{"formula": "alpha-carbon tetrafluoride", "case": "+0.5% biaxial strain parallel to (001)", "xc": "G0W0+BSE", "binding energy of the lowest direct exciton [eV]": 3.631, "energy of the lowest bright exciton [eV]": 12.03, "refractive index at 589 nm with excitons": 1.295}
{"formula": "intermetallic MgMoNi14", "sg": "P4/mmm", "xc": "r2SCAN", "mean Bader charge (Mg) [e]": 1.60, "mean Bader charge (Mo) [e]": 0.72, "mean Bader charge (Ni) [e]": -0.17}
{"formula": "Ag2PdP2O7", "sg": "C2/c", "case": "n-type conduction", "xc": "HSE06 + spin-orbit coupling", "highest power factor over relaxation time (300 K) [×10¹⁰ W/(m K² s)]": 9.5, "highest power factor over relaxation time (600 K) [×10¹⁰ W/(m K² s)]": 16, "highest power factor over relaxation time (900 K) [×10¹⁰ W/(m K² s)]": 17}
{"formula": "sodalite-type Sr4Al6O12Te", "case": "hole transport", "xc": "r2SCAN + spin-orbit coupling", "remark": "The holes are so heavy that they may hop rather than move in bands, which the calculation assumes", "highest power factor over relaxation time (300 K) [×10¹⁰ W/(m K² s)]": 6.9, "highest power factor over relaxation time (600 K) [×10¹⁰ W/(m K² s)]": 5.2, "highest power factor over relaxation time (900 K) [×10¹⁰ W/(m K² s)]": 3.8}
{"formula": "W2O5I2", "sg": "C2/c", "xc": "r2SCANh", "volume [Å³/atom]": 20.4}
{"formula": "Sc2GeSe4", "sg": "Fd-3m", "case": "electrons", "xc": "r2SCAN + spin-orbit coupling", "remark": "The undoped crystal's own electrons and holes change the coefficient by 10 μV/K or more up to 10¹⁸ per cm³ at 600 K and up to 10¹⁹ at 900 K, and the second set's often at heavier doping and lower temperature too. Those values, of which some even have their sign reversed, hang on the gap, and on giving electrons and holes the same relaxation time. r2SCAN usually makes a gap too narrow. HSE06 gives these bands a gap of 1.19 eV", "Seebeck coefficient at 300 K (doping 1e+18 per cm³) [μV/K]": -580, "Seebeck coefficient at 300 K (doping 1e+19 per cm³) [μV/K]": -387, "Seebeck coefficient at 300 K (doping 1e+20 per cm³) [μV/K]": -225, "Seebeck coefficient at 300 K (doping 1e+21 per cm³) [μV/K]": -89}
{"formula": "barium zirconium oxide Ba2Zr7O16", "sg": "R-3", "case": "V_O, 18f site at (0.01, 0.29, 0.14)", "xc": "r2SCAN with HSE06 band edges", "remark": "further charges may be stable", "transition level above valence band (+2/+1) [eV]": 3.69, "transition level below conduction band (+2/+1) [eV]": 1.73, "transition level above valence band (+1/0) [eV]": 3.97, "transition level below conduction band (+1/0) [eV]": 1.45}
{"formula": "intermetallic Cu4Au", "sg": "I4/m", "xc": "r2SCAN", "shear modulus [GPa]": 43.6, "Young's modulus [GPa]": 120, "Poisson ratio": 0.38, "density [g/cm³]": 11.8, "hydrostatic bulk modulus [GPa]": 161, "universal anisotropy index": 1.7}